Computed values

Crystal, Symmetry, Method, Result
Co2ZrSi2, I4/mmm, r2SCAN, volume of the conventional unit cell (10 atoms) 132.8 Å³; volume per atom 13.28 Å³
Fe2CoNi, P4/mmm, PBE, unit cell volume 46.09 Å³; number of atoms in the cell 4